DFT results

Formula; Symmetry; Method; Formation energy [eV/atom]
KOsH2Cl8; P-1, #2; r2SCAN+rVV10; -0.96
Sc4BiTeS2; Pmmm, #47; PET-OMat-S (machine-learned potential); -1.18